First-principles data

According to r²SCAN, NbPt3Zn2 [P4/mmm] has an interband part of Im ε(ω) at a photon energy of 3 eV of 11 and an interband part of Im ε(ω) at a photon energy of 5 eV of 9.2.
At the r²SCAN level, tetragonal ZnPd5Mg2Si2 [P4/mbm] shows an interband part of Im ε(ω) at a photon energy of 3 eV of 9.3 and an interband part of Im ε(ω) at a photon energy of 5 eV of 5.4.
At the r²SCAN level, tetragonal InPd12Mg3 [P4/mmm] shows an interband part of Im ε(ω) at a photon energy of 3 eV of 9.5 and an interband part of Im ε(ω) at a photon energy of 5 eV of 4.7.
At the r²SCAN+rVV10 level, orthorhombic Bi3Pd2Ba2 [Cmcm] shows an interband part of Im ε(ω) at a photon energy of 0.5 eV of 30, an interband part of Im ε(ω) at a photon energy of 0.75 eV of 33, an interband part of Im ε(ω) at a photon energy of 1 eV of 27, an interband part of Im ε(ω) at a photon energy of 1.25 eV of 23, an interband part of Im ε(ω) at a photon energy of 1.5 eV of 23 and an interband part of Im ε(ω) at a photon energy of 2 eV of 14.
At the r²SCAN level, orthorhombic Zn3AgCa2 [Fmmm] shows an interband part of Im ε(ω) at a photon energy of 3 eV of 4.1 and an interband part of Im ε(ω) at a photon energy of 5 eV of 4.6.
According to r²SCAN, tetragonal GaRuSc2C [P4/mmm] has an interband part of Im ε(ω) at a photon energy of 0.5 eV of 23, an interband part of Im ε(ω) at a photon energy of 0.75 eV of 13, an interband part of Im ε(ω) at a photon energy of 1 eV of 14, an interband part of Im ε(ω) at a photon energy of 1.25 eV of 16, an interband part of Im ε(ω) at a photon energy of 1.5 eV of 22 and an interband part of Im ε(ω) at a photon energy of 2 eV of 18.
At the r²SCAN level, cubic ZnPdRhZr [F-43m] shows an interband part of Im ε(ω) at a photon energy of 3 eV of 17 and an interband part of Im ε(ω) at a photon energy of 5 eV of 13.
According to r²SCAN, hexagonal Cu4Ni2Zr3 [P-62m] has an interband part of Im ε(ω) at a photon energy of 0.5 eV of 112, an interband part of Im ε(ω) at a photon energy of 0.75 eV of 74, an interband part of Im ε(ω) at a photon energy of 1 eV of 37, an interband part of Im ε(ω) at a photon energy of 1.25 eV of 29, an interband part of Im ε(ω) at a photon energy of 1.5 eV of 19 and an interband part of Im ε(ω) at a photon energy of 2 eV of 19.